First-principles data

crystal & space group & system & theory & remark & highest optical phonon frequency at Γ [cm-1] \\
\hline
EuAl2Cl8 & P2/c & - & r2SCAN+rVV10 & without LO-TO splitting & 532 \\
B19 VPt & Pmma & -0.8% uniaxial strain along [010] & MEAM (force field) & without LO-TO splitting & 309 \\
tetragonal Ba$_3$Tl$_2$O$_5$Se & P4/mmm & - & SevenNet-0 (machine-learned potential) & without LO-TO splitting & 474 \\
BaGeAs2O8 & C2/m & -3% biaxial strain in the (001) plane & r²SCAN & without LO-TO splitting & 957 \\